Computed values

Q: What does r²SCAN+rVV10 give for Cd₄Se₃S (Pmn2₁) (remark: without LO-TO splitting)?
A: The highest-frequency Γ mode without LO–TO splitting is 272 1/cm.

Q: What does r²SCAN give for LaZn3N3 (P63/mmc)?
A: The one-dimensional r.m.s. amplitude of vibration of lanthanum atoms at 298 K is 0.071 Å, the one-dimensional r.m.s. amplitude of vibration of zinc atoms at 298 K is 0.092 Å and the one-dimensional r.m.s. amplitude of vibration of nitrogen atoms at 298 K is 0.075 Å.

Task: estimate the r²SCAN+rVV10 result for KBiPdCl₆ (P312).
Answer: electron mass m* in the basal (ab) plane 11 m₀ and c-axis electron effective mass 7.9 m₀

Q: What does r²SCAN give for RhCmO₃ (Pnma)?
A: The energy above the convex hull is 0.0 meV per atom, the cohesive energy per atom is 5.82 eV/atom, the calculated density is 10.97 g/cm^3, the total magnetization is 0.00 μB per formula unit and the energy of formation including the spin-orbit interaction is -2.261 eV/atom.

Task: estimate the HSE result for geikielite (MgTiO₃).
Answer: calculated band gap 5.3 eV
When it is measured, the band gap is 3.7 eV (geikielite).

Q: What does r²SCAN give for Mg₂Au₃ (I4/mmm)?
A: The volume-normalized absorption cross section of a small nanosphere in water (400–700 nm) is 19 μm²/μm³ and the volume-normalized absorption cross section of a small nanosphere in water (700–1350 nm) is 2.4 μm²/μm³.

Q: What does r²SCAN give for Cu₈AlSi₂ (Immm)?
A: The intensity reflection coefficient at 450 nm is 52 %, the intensity reflection coefficient at 550 nm is 55 %, the intensity reflection coefficient at 633 nm is 65 % and the intensity reflection coefficient at 650 nm is 68 %.

Task: estimate the r²SCAN result for Ti₃As (I4̄).
Answer: Ti–As nearest-neighbor distance 2.56 Å

Task: estimate the r²SCAN result for Ca2NBr (R-3m) (at 300 K).
Answer: ω at 50% κph accumulation (100 nm grains) 102 1/cm and ω at 90% κph accumulation (100 nm grains) 243 1/cm

Q: What does HSE give for NiInO₃ (Pnma)?
A: The largest absolute integrated magnetization in any Ni atomic sphere is 1.15 μB.

Q: What does r²SCAN+rVV10 give for melt-quenched amorphous Si₂₂.₃Al₁₀.₄Zr₇.₂O₃₁.₃N₂₈.₉ (remark: a learned potential made the glass)?
A: The mass density (ρ) is 3.435 g/cm^3, the tensile modulus is 160.765 GPa, the average cation coordination number is 4.458, the average bond length is 1.854 Å and the ΔE_form is -2.161 eV/atom.

Q: What does r²SCAN+rVV10 give for AgCuSnTe₃ (P2₁/m)?
A: The calculated density is 7.15 g/cm^3, the formation energy with respect to competing phases is 84 meV per atom, the cohesive energy per atom is 3.13 eV/atom and the total density of states (TDOS) at EF is 0.46 per eV per atom.

Q: What does r²SCAN give for Zn₂GaO₂N (Cmc2₁)?
A: The average self-force constant of Zn is 167 N/m, the average self-force constant of Ga is 324 N/m, the average self-force constant of O is 200 N/m and the average self-force constant of N is 317 N/m.

Task: estimate the r²SCAN result for Ba₄SrIn₂ (R3̄m).
Answer: ωp 1.78 eV, root-mean-square Fermi velocity 2.39 ×10⁵ m/s, λ × ρ0 40.0 ×10⁻¹⁶ Ω m², minimum unscreened plasma frequency 1.54 eV, Drude plasma energy (maximum over directions) 1.89 eV and best-axis ρλ 36.7 ×10⁻¹⁶ Ω m²

Task: estimate the r²SCAN result for TaPt2Ni (I4/mmm) (+3% uniaxial strain along [001], other dimensions held) (remark: doubtful).
Answer: E_strained − E_unstrained 15.77 meV per atom

Q: What does r²SCAN give for ZrF4 (P21/c) (at 600 K)?
A: The κph is 2.4 W/mK, the phonon thermal conductivity of the isotopically pure crystal is 2.4 W/mK, the lattice thermal conductivity at a grain size of 100 nm is 2.2 W/mK, the lattice contribution to the thermal diffusivity is 0.73 mm²/s, the isochoric heat capacity Cv is 3.27 MJ/(m³ K) and the heat-capacity-weighted phonon–phonon linewidth in per cent of frequency is 6.0.

Q: What does GGA-PBEsol give for Mn₂FeCoAs₈ (C2/m)?
A: The electronic density of states near the Fermi level (within about 0.4 eV) is 0.469 states/eV per atom, the spin polarization ratio near the Fermi energy is -45.97 %, the G_VRH is 102.9 GPa, the Young's modulus (Voigt–Reuss–Hill average) is 248.5 GPa, the frequency of the highest optical mode at Γ in the computed cell is 346.1 1/cm and the largest local magnetic moment (spin contribution) is 0.916 μB.

Task: estimate the GGA-PBEsol result for K₂TlAsCl₆ (R3).
Answer: formation enthalpy -1.3 eV/atom

Q: What does r²SCAN give for Y₂Rh₃PdIn₂ (P3m1)?
A: The imaginary dielectric function ε2 (interband only) at 3 eV is 11 and the imaginary dielectric function ε2 (interband only) at 5 eV is 7.0.

Task: estimate the r²SCAN with HSE06 band edges result for C substituting for N in chalcopyrite GaAlN₂.
Answer: free-to-bound emission linewidth at 300 K (electron capture in charge state 0) 0.54 eV

Task: estimate the GGA-PBEsol result for Ti₃NbC₂N₂ (R3m).
Answer: volume per atom 10 Å³ per atom

Q: What does r²SCAN+U give for NaLuCu₆O₈ (Pm3̄)?
A: The site magnetic moment (max.) is 0.60 μB, the magnetisation μ0M is 0.00 T and the energy advantage of parallel spin alignment over the best alternative arrangement is -70 meV per magnetic atom.

Task: estimate the r²SCAN result for SrRh₅Sb₃ (Cmcm).
Answer: Rh–Sb nearest-neighbor distance 2.51 Å and Sr–Sb nearest-neighbor distance 3.47 Å

Q: What does r²SCAN+rVV10 give for Zn₃SnAs₂Te₂ (P4̄m2)?
A: The magnetization M is 0.0 Bohr magnetons per atom.

Task: estimate the SevenNet-0 (machine-learned potential) result for Sb₃AlN₃P (P3m1) (remark: doubtful: it relaxed to a cell whose proportions differ from the given one's by over 8%).
Answer: lowest optical phonon frequency at Γ (imaginary shown as negative) -173.0 1/cm

Task: estimate the r²SCAN+rVV10 result for a neutral Sn vacancy defect in Hg₂SnSiAs₄ (I4̄) (Sn-rich).
Answer: E_form 3.1 eV

Q: What does r²SCAN give for Mg substituting for Ru in RuAl₆ (Cmcm) (1 of 4 replaced)?
A: The electronic density of states near the Fermi level (within about 0.4 eV) is 0.356 states/eV per atom.

Task: estimate the r²SCAN result for Ag₂CoCr₂S₆ (C2/m) (at a temperature of 300 K) (remark: metallic, and in good metals electrons carry most of the heat; the lattice part leaves out scattering by electrons, so may be too high).
Answer: lattice thermal conductivity κL in the a direction 6.5 W/mK, κL,b 6.1 W/mK and c-axis lattice thermal conductivity 8.8 W/mK

Task: estimate the HSE result for Sr₂(SeO₄)₂·H₂O (P3₁21).
Answer: calculated band gap 6.1 eV

Task: estimate the r²SCAN+rVV10 result for Ge₃MoSe₆ (P1̄).
Answer: volume per atom 26 Å³ per atom

Task: estimate the r²SCAN+rVV10 result for AuInSe₂ (P1̄).
Answer: shear modulus 8.7 GPa, tensile modulus 23.7 GPa, Poisson's coefficient ν 0.36, calculated density 7.29 g/cm^3, bulk modulus of elasticity 27.0 GPa and universal anisotropy index A^U 9.5

Task: estimate the r²SCAN + spin-orbit coupling result for Mn₃Co (Immm).
Answer: magnetocrystalline anisotropy energy per unit volume 0.72 MJ/m³ and E_MCA 0.058 meV per magnetic atom